Simulation summary

r2SCAN run on NbIrSi (F4̄3m), on the lattice of NbIrGe finished: Hill shear modulus = 87.19 GPa, E_Hill = 226.4 GPa, elastic tensor component C11 = 276.1 GPa, elastic tensor component C12 = 142.2 GPa, elastic tensor component C44 = 104.0 GPa
the study of a defect (r2SCAN, along one configuration coordinate) run on rock-salt MgS (Fm-3m), Si on S's site finished: FWHM of the defect emission band at 300 K = 0.46 eV, total Huang-Rhys (HR) factor of the defect centre = 17.3
r2SCAN run on Ba₂NiO₄ (Fd3̄m) finished: E_form = -1.70 eV per atom
r2SCAN+rVV10 run on C₁₅H₁₆IN₃O₅ (P1̄) finished: N 2p PDOS per atom integrated over occupied states = 3.1, normalized first moment of the occupied N 2p projected density of states about the VBM = -4.34 eV, I 5p PDOS per atom integrated over occupied states = 5.0, normalized first moment of the occupied I 5p projected density of states about the VBM = -0.82 eV